{"formula": "NaBiO3", "sg": "Cmcm", "xc": "r²SCAN", "net moment per formula unit [μB]": 0.00}